DFT (r2SCAN) run on YIr₂Si₄ in Pnma, no. 62 finished: unit cell volume = 438.5 Å³, number of formula units Z = 4
DFT (r2SCAN) run on CsTlGeCl₅Br in Imm2, no. 44 finished: unit-cell volume (Z = 2) = 527.9 Å³
r2SCAN+rVV10 run on InB₃AsPSb₂ in P1, no. 1 finished: conventional cell volume (8 atoms) = 146.2 Å³
DFT-PBEsol run on CsCl-type LaHg in Pm3̄m, no. 221 finished: unit cell volume (Z = 1) = 56.71 Å³, volume per atom = 28.35 Å³
hybrid DFT (HSE06) run on Mg₂GeSe₄ in Fd3̄m, no. 227 finished: unit cell volume = 1278 Å³, number of atoms in the cell = 56, volume per atom = 22.82 Å³
PET-MAD-S 1.6+D3(BJ) (machine-learned potential) run on Zn₂SnO₄ in Pbam, no. 55 finished: cell volume V (14 atoms) = 160.1 Å³
DFT-PBEsol run on NaYHf₈C₂N₈ in P2/m, no. 10 finished: unit cell volume (20 atoms) = 240.2 Å³
DFT (r2SCAN) run on RbAgH₂I₄ in I222, no. 23 finished: conventional cell volume = 558.2 Å³, number of atoms in the cell = 16
DFT-PBEsol run on ZrNbZn₆ in Amm2, no. 38 finished: cell volume (48 atoms) = 733.6 Å³, volume per atom = 15.28 Å³
DFT-PBEsol run on BiInSb2Te6 in Imm2 finished: unit cell volume = 623.9 Å³, number of atoms in the cell = 20, volume per atom = 31.19 Å³
MACE-MPA-0 (machine-learned potential) run on Lu₆TaNbO₁₄ in C2/m, no. 12 finished: volume of the unit cell = 558.5 Å³, number of formula units Z = 2
DFT (r2SCAN) run on CdGa2Se2S2 in C2 finished: conventional cell volume = 342.2 Å³, number of atoms in the cell = 14